| crystal | symmetry | method | gain of a spin spiral over the lowest collinear order [meV per magnetic atom] | twist of the spin spiral [° per nm] | period of the spin spiral [Å] | angle from collinear of the spiral's nearest spins that turn [°] |
|---|---|---|---|---|---|---|
| Co₂MnO₃ | Imm2 | r²SCAN+U | 0.9 | 211 | 17 | 69 |
| CdMg₄NiO₇Zn | R3m | r²SCAN+U | 0.9 | 281 | 13 | 85 |